Computed values

Compound; Symmetry; Case; Method; Electronic heat capacity coefficient [mJ/(mol K²)]
Hf2VS4Te2; C2/m; freestanding sheet, 2 layers thick; PBEsol+DMFT; 52.713